{"formula": "Ca3Nb2O8", "sg": "C2/m", "xc": "PBEsol", "remark": "doubtful", "direction-averaged hole mass m_h (harmonic mean) [m₀]": 2.391}
{"formula": "CoHf15", "sg": "Cmmm, orthorhombic", "xc": "SevenNet-0 (machine-learned potential)", "remark": "without LO-TO splitting", "top zone-centre optical mode [cm^-1]": 153}
{"formula": "La2PbBi", "sg": "Cmcm", "case": "(010) surface", "xc": "RPBE", "ΔE_ads of undissociated N2 at the RPBE level [eV]": -0.51}
{"formula": "ZnBeGe2N4", "sg": "I-4", "xc": "r2SCAN", "percent change in lattice parameter a per 1% change in volume": 0.36, "percent change in lattice parameter c per 1% change in volume": 0.29}
{"formula": "Sc3B4O", "sg": "R-3m, rhombohedral", "case": "spin-orbit: if heavy", "xc": "phonons alone in r²SCAN, at 300 K", "ρ_ph(300 K) [μΩ-cm]": 18.90, "r2SCAN electron mean free path at 300 K, including any spin-orbit correction [nm]": 11.1}
{"formula": "PtRh", "sg": "P4/mmm, tetragonal", "xc": "r2SCAN", "imaginary part of the dielectric constant due to interband transitions at 3 eV": 13, "imaginary part of the dielectric constant due to interband transitions at 5 eV": 4.0}
{"formula": "I4/mmm KAgO(110) covered by Fm-3m YP(100)", "xc": "r²SCAN+rVV10 with HSE06 band edges", "remark": "this method failed a lab check: a barrier's change between two metals on one substrate", "Φ_Bn [eV]": 0.175, "Φ_Bp [eV]": 2.78}
{"formula": "Ni3CuV4", "sg": "Fmm2, orthorhombic", "case": "+0.75% biaxial strain parallel to (001)", "xc": "r2SCAN", "calculated E_gap [eV]": 0.00}
{"formula": "Ag2BeSnS4", "sg": "I-4", "case": "F on S's site", "xc": "HSE06", "charge-state transition level (+1/0) referenced to the VBM [eV]": 1.08, "charge-state transition level (+1/0) under the CBM [eV]": 1.00, "charge-state transition level (0/-1) referenced to the VBM [eV]": 1.13, "charge-state transition level (0/-1) under the CBM [eV]": 0.95}
{"formula": "Ga4Pd2Sc3", "sg": "P-6, hexagonal", "xc": "PBEsol", "near-Fermi-level density of states (DOS, window half-width ≈ 0.4 eV) [states/eV per atom]": 0.388}
{"formula": "VCu3O6", "sg": "Cmc21", "case": "(100) surface, 7.9 Å film", "xc": "r2SCAN", "surface EA [eV]": 6.68}
{"formula": "ZrZn2O4", "sg": "Pbam, orthorhombic", "xc": "r2SCAN", "density [g/cm^3]": 5.735, "average nearest-neighbor distance ⟨d_NN⟩ [Å]": 1.964, "unit cell dimension a [Å]": 5.214, "lattice parameter b [Å]": 9.674, "c lattice constant [Å]": 3.283, "Zr-site bond length averaged over the 6 nearest neighbours [Å]": 2.116}
{"formula": "NbTaScO6", "sg": "P42nm, tetragonal", "xc": "r2SCAN", "conduction-band density-of-states effective mass [m₀]": 3.9, "effective density of states in the conduction band at 300 K [per cm³]": 1.9e+20, "spacing of the two lowest conduction bands in the spin channel of the CBM [eV]": 0.00, "m_h [m₀]": 7.6, "valence-band density-of-states effective mass [m₀]": 12, "300 K effective density of valence-band states N_V [per cm³]": 1e+21}
{"formula": "ZnY7", "sg": "P4/mmm, tetragonal", "xc": "r2SCAN", "logarithmic derivative of the magnetic moment with respect to volume": 0.42, "inverse volume compressibility [GPa]": 42.4}
{"formula": "NbTa2", "sg": "I4/mmm, tetragonal", "case": "(100) surface, 11.5-Å-thick slab", "xc": "HSE06", "calculated E_gap [eV]": 0.00}
{"formula": "Ti8Al", "sg": "I4/mmm", "case": "Hf substituting for Ti (next to 2 Al and 10 Ti), 1 in 24", "xc": "HSE06", "substitutional energy [eV]": 0.25}
{"formula": "Os2LuSi2", "sg": "I4/mmm, tetragonal", "xc": "r2SCAN", "N(E_F) [per eV per atom]": 0.53}
{"formula": "chalcopyrite copper indium disulfide", "sg": "I-42d, tetragonal", "case": "+2% biaxial strain parallel to (001)", "xc": "HSE06", "calculated minimum direct energy gap [eV]": 1.210, "energy relative to the unstrained structure [meV per atom]": 3.683, "mean in-plane stress σ_∥ (positive = tensile) [GPa]": 1.347, "measured": "unstrained CuInS2 (chalcopyrite, I-42d): band gap 1.5 eV (298 K)"}
{"formula": "GaVTa", "sg": "Imma, orthorhombic", "case": "-0.5% biaxial strain parallel to (100)", "xc": "MACE-MPA-0 (machine-learned potential)", "minimum optical phonon frequency ω_min at the Γ point (imaginary modes negative) [cm^-1]": 91.78}
{"formula": "GaCu2LaGe", "sg": "P4/nmm, tetragonal", "xc": "r2SCAN", "imaginary part of the dielectric constant due to interband transitions at 0.5 eV": 64, "imaginary part of the dielectric constant due to interband transitions at 0.75 eV": 31, "imaginary part of the dielectric constant due to interband transitions at 1 eV": 23, "imaginary part of the dielectric constant due to interband transitions at 1.25 eV": 16, "imaginary part of the dielectric constant due to interband transitions at 1.5 eV": 13, "imaginary part of the dielectric constant due to interband transitions at 2 eV": 14}
{"formula": "Sc3GaO6", "sg": "R-3", "case": "interstitial O", "xc": "r²SCAN with HSE06 band edges", "remark": "further charges may be stable", "zero-phonon transition energy for electron capture by the q = 0 defect [eV]": 3.18, "lattice relaxation energy for electron capture by the 0 charge state [eV]": 2.92}
{"formula": "ScMnF7", "sg": "P21, monoclinic", "xc": "r²SCAN+U shifted to the HSE06 gap", "a-axis refractive index at 589 nm": 1.64, "refractive index n_b at 589 nm": 1.67, "n(589 nm, E ⊥ ab)": 1.72}
{"formula": "ordered PbZr0.2Ti0.8O3", "sg": "Cmm2, orthorhombic", "case": "Pb antisite on the Zr site (Pb_Zr)", "xc": "r²SCAN with HSE06 band edges", "zero-phonon energy for hole capture at a centre of charge -2 [eV]": 1.64, "Franck–Condon relaxation energy on hole trapping by the -2 charge state [eV]": 0.84, "mean phonon energy ħω for hole capture at q = -2 [meV]": 68, "lower bound on the Huang–Rhys factor S for hole capture in charge state -2": 12.3, "classical barrier height E_b for nonradiative h⁺ capture at q = -2 [eV]": 0.19, "emission peak energy for radiative hole capture in charge state -2 [eV]": 0.80}
{"formula": "La2RhAl7", "sg": "P-4m2", "xc": "r2SCAN", "ρλ along the worst axis [×10⁻¹⁶ Ω m²]": 54.3}